Formula  Symmetry  Functional  Remark  Result
B2 CoTi  -  SevenNet-l3i5 (machine-learned potential)  -  unit cell volume (2 atoms) 26.40 Å³
Mg2AlB6  R-3m, no. 166  PET-OMAD-S (machine-learned potential)  -  unit cell volume (hexagonal axes, Z = 3) 244.2 Å³; volume per atom 9.046 Å³
MgRe4O8  R-3m, no. 166  DFT-PBEsol  -  unit cell volume (hexagonal axes, 39 atoms) 430.8 Å³
Ni3InGa2  P6/mmm, no. 191  DFT-r2SCAN  -  unit cell volume 179.6 Å³; number of atoms in the cell 12; volume per atom 14.97 Å³
Cs2PtSn2  Cmmm  r2SCAN+rVV10  -  unit cell volume 387.7 Å³; number of formula units Z 2
DyPtAu  I4mm  DFT-r2SCAN  -  unit cell volume (Z = 2) 119.3 Å³; volume per atom 19.89 Å³
ZrCu2Au  Fm-3m, no. 225  MACE-MPA-0 (machine-learned potential)  -  unit cell volume (16 atoms) 252.9 Å³; volume per atom 15.81 Å³
Ni6Pb3As5  P-3m1  DFT-r2SCAN  -  unit cell volume 497.0 Å³; number of formula units Z 2
B1 LiCl  -  r2SCAN+D4  -  unit cell volume (8 atoms) 131.5 Å³; volume per atom 16.43 Å³
InPbSb  P63mc, no. 186  DFT-r2SCAN  -  unit cell volume 191.7 Å³; number of atoms in the cell 6
RuCo2Ni3Al6  Pmm2, no. 25  MACE-MPA-0 (machine-learned potential)  -  unit cell volume (Z = 1) 146.2 Å³
Hf3IrAl3Si2  P-62m, no. 189  MACE-MPA-0 (machine-learned potential)  -  unit cell volume 150.9 Å³; number of formula units Z 1
O3-NaTiO2  R-3m  DFT-PBEsol  -  unit cell volume (hexagonal axes) 124.9 Å³; number of atoms in the cell 12
Pd3Ag  I4/mmm  DFT-HSE06  -  unit cell volume (8 atoms) 124.6 Å³
rhombohedral Sb2Se3  -  DFT (LDA)  -  unit cell volume (hexagonal axes, 15 atoms) 383.5 Å³
MoNbV2C3  R3m, no. 160  HSE12s  -  unit cell volume (hexagonal axes) 219.9 Å³; number of atoms in the cell 21
CsRbZn2Bi2  P-3m1, no. 164  DFT-r2SCAN  -  unit cell volume 226.7 Å³; number of formula units Z 1; volume per atom 37.78 Å³
Na2CdSe2O6  R-3m  DFT-PBE  -  unit cell volume (hexagonal axes) 511.5 Å³; number of formula units Z 3
Sr2BiIrO6  P21/c, no. 14  DFT-r2SCAN  -  unit cell volume 285.8 Å³; number of atoms in the cell 20
CaRhFeGe2  I-4m2, no. 119  DFT-r2SCAN  doubtful  unit cell volume 175.7 Å³; number of formula units Z 2
LaAu2ZnGa  I-4m2, no. 119  DFT-r2SCAN  -  unit cell volume (Z = 2) 210.0 Å³
Hf2WNi4Ge4  Immm, no. 71  DFT-HSE06  -  unit cell volume (Z = 2) 312.3 Å³
Ge4SnSiN8  Pm, no. 6  DFT-PBEsol  -  unit cell volume (14 atoms) 177.2 Å³
MgCu4In  F-43m, no. 216  DFT-r2SCAN  -  unit cell volume 340.7 Å³; number of formula units Z 4; volume per atom 14.19 Å³